Calculated properties

Q: What does DFT (r2SCAN) give for monoclinic Y₂CuIn₃ (Cm, #8)?
A: The intraband plasma frequency is 3.33 eV, the Fermi-surface rms average of vF is 4.60 ×10⁵ m/s, the ρλ is 21.9 ×10⁻¹⁶ Ω m², the min. plasma freq. is 3.08 eV, the max. plasma freq. is 3.71 eV and the figure of merit ρλ along the optimal transport axis is 18.2 ×10⁻¹⁶ Ω m².

Measurements on NaPO3 (amorphous) find a refractive index of 1.482 (at 589 nm, Graham's salt glass).
Task: estimate the r²SCAN shifted to the HSE06 gap result for NaPO3 (Pnma).
Answer: refractive index n (λ → ∞) 1.51, high-frequency dielectric constant ε∞ 2.27, real part of the complex refractive index at 589 nm 1.52, long-wavelength birefringence 0.011, refractive-index anisotropy at 589 nm 0.012 and Abbe's number 80